Simulation summary

## Ba$_2$CrWO$_6$ (space group I4/mmm)
r2SCAN+U results
atomic volume: 13.8 Å^3/atom

## Rb2PdPu3O12 (space group C2/m)
DFT-r2SCAN results
size of the spin moment per palladium atom with spin-orbit interaction included: 0.33 μB
total spin moment (SOC included): 3.78 μB per formula unit

## ZnB2O4 (space group C2/c, no. 15), for T = 300 K
DFT-r2SCAN results
median phonon MFP for thermal transport: 8.7 nm
median speed of heat-carrying phonons: 3.9 km/s
median phonon lifetime (heat-carrying modes): 2.8 ps

## Ta$_4$Hf$_5$ (space group P$\bar{3}$m1)
DFT-PBEsol results
lowest optical phonon frequency at Γ (imaginary shown as negative): 32.23 cm-1

## CaIrN (space group P4$_2$/mmc)
DFT-r2SCAN results
reflectance at 450 nm: 53 %
reflectance at 550 nm: 35 %
reflectance at 633 nm: 59 %
reflectance at 650 nm: 61 %

## CaNiRu (space group Imma)
DFT-r2SCAN results
width of the energy range where the principal components of Re ε differ in sign: 0.00 eV
average interband ε₂ between 800 and 2500 nm: 35

## Y$_2$RhSn (space group P2$_1$/m)
DFT-r2SCAN results
calculated E$_g$: 0.00 eV

## Ba3Re2O9 (space group R-3m)
DFT-r2SCAN results
B$_0$: 111 GPa